Simulation summary

When a vacancy on the Ba sublattice in monoclinic Ba2BiSbO6 is calculated with r²SCAN with HSE06 band edges, the transition level above valence band (0/-2) is 0.15 eV and the transition level below conduction band (0/-2) is 2.66 eV.

We ran r²SCAN with HSE06 band edges on a substitutional Al impurity at the Mg site in MgCoBO4 (Pnma) and found that its transition level above valence band (+1/0) is 3.26 eV and its transition level below conduction band (+1/0) is 1.14 eV.

We ran r²SCAN+rVV10 with HSE06 band edges on In on Cu's site in Cu2InAlTe4 (I-4) (site 2c at 0 0.5 0.25) (remark: further charges may be stable) and found that its transition level above valence band (+2/0) is 0.86 eV, its transition level below conduction band (+2/0) is 0.69 eV, its transition level above valence band (0/-2) is 1.54 eV and its transition level below conduction band (0/-2) is 0.00 eV.

We ran r²SCAN with HSE06 band edges on Al on Sn's site in ilmenite-type ZnSnO3 (R-3) (remark: further charges may be stable) and found that its transition level above valence band (0/-1) is 1.22 eV and its transition level below conduction band (0/-1) is 2.13 eV.

When a vacancy on the O sublattice in Sr3P6O6N8 (P-3) is calculated with r²SCAN with HSE06 band edges (remark: further charges may be stable), the transition level above valence band (+2/+1) is 0.62 eV, the transition level below conduction band (+2/+1) is 5.39 eV, the transition level above valence band (+1/0) is 1.20 eV and the transition level below conduction band (+1/0) is 4.82 eV.

We ran HSE on interstitial H in Mg5CdO6 (C2/m) and found that its transition level above valence band (+1/-1) is 3.97 eV and its transition level below conduction band (+1/-1) is 0.59 eV.

When N on O's site in BaSr2AlO4F (I4/mcm) is calculated with r²SCAN with HSE06 band edges, the transition level above valence band (0/-1) is 2.65 eV and the transition level below conduction band (0/-1) is 3.46 eV.

We ran r²SCAN with HSE06 band edges on a vacancy on the Se sublattice in Cu2MgSiTeSe3 (Cm) (Wyckoff position 2a (0.89, 0, 0.74)) (remark: further charges may be stable) and found that its transition level above valence band (+2/0) is 0.31 eV and its transition level below conduction band (+2/0) is 1.46 eV.

We ran r²SCAN with HSE06 band edges on a substitutional F impurity at the S site in CuPt2S4 (P2/m) (Wyckoff position 2m (0.25, 0, 0.76)) and found that its transition level above valence band (+1/0) is 0.89 eV and its transition level below conduction band (+1/0) is 0.01 eV.

We ran HSE on Ge on B's site in SnB4O7 (Pmn21) (site 4b at 0.12 0.67 0.45) and found that its transition level above valence band (+1/-1) is 3.04 eV, its transition level below conduction band (+1/-1) is 1.75 eV, its transition level above valence band (-1/-3) is 4.19 eV and its transition level below conduction band (-1/-3) is 0.60 eV.

We ran r²SCAN+rVV10 with HSE06 band edges on In on Cu's site in Cu2In2Te3S (C2) (remark: further charges may be stable) and found that its transition level above valence band (+2/0) is 0.81 eV and its transition level below conduction band (+2/0) is 0.18 eV.

We ran HSE on Si on O's site in tetragonal BaTiO3 (P4mm) (site 1b at 0.5 0.5 0.04) (remark: further charges may be stable; By its imaginary polar vibration the perfect crystal would distort at 0 K, and these numbers are for the undistorted form) and found that its transition level above valence band (+2/+1) is 3.31 eV and its transition level below conduction band (+2/+1) is 0.04 eV.